With DFT (r2SCAN), we obtain for Hf6BBi2 (P-62m) a volume of the conventional unit cell of 185.0 Å³ and a number of atoms in the cell of 9.

With HSE12, we obtain for orthorhombic Ba2F5 (Ibam) a unit cell volume of 475.3 Å³ and a number of atoms in the cell of 28.